First-principles data

strontium copper nitride (SrCuN) (space group Pnma) was studied in r²SCAN, where its B_0 equals 74 GPa.